DFT results

| formula | symmetry | system | method | result |
|---|---|---|---|---|
| tetragonal Ca<sub>2</sub>Pd<sub>4</sub>GaSn<sub>3</sub> | P-4m2, tetragonal | - | r²SCAN | calcium 3d density of states at the Fermi energy per eV per calcium atom 0.45; palladium 4d density of states at the Fermi energy per eV per palladium atom 0.27; gallium 4s density of states at the Fermi energy per eV per gallium atom 0.058; gallium 4p density of states at the Fermi energy per eV per gallium atom 0.58; tin 5s density of states at the Fermi energy per eV per tin atom 0.046; tin 5p density of states at the Fermi energy per eV per tin atom 0.62 |
| CaMg2F6 | C2/m | electrons | HSE06 + SOC | thermopower at 900 K for a doping level of 1e+18 cm⁻³ -566 uV/K; thermopower at 900 K for a doping level of 1e+19 cm⁻³ -369 uV/K; thermopower at 900 K for a doping level of 1e+20 cm⁻³ -182 uV/K |